First-principles data

Formula; Symmetry; Functional; Spectral position of the reflectivity minimum [nm]; dip reflectance [%]
LaAgPb; P63mc; r2SCAN; 530; 53
HfCoRu2C; P4/mmm; r2SCAN; 610; 48
BiTi2Se6; C2/m; r2SCAN+rVV10; 480; 31
Sc4NCl6; Pbam; r2SCAN; 460; 13
ZrPd4Zn3; R-3m; r2SCAN; 580; 46
YbNi4Tl; F-43m; r2SCAN; 420; 39
ordered LaSb0.25As0.5P0.25; P2/m; r2SCAN+rVV10; 520; 30
La5ZnSe4; I4/m; r2SCAN+rVV10; 440; 17
BaPtBi; C2/m; r2SCAN+rVV10; 420; 32
Ti2Ge; P-62m; r2SCAN; 490; 41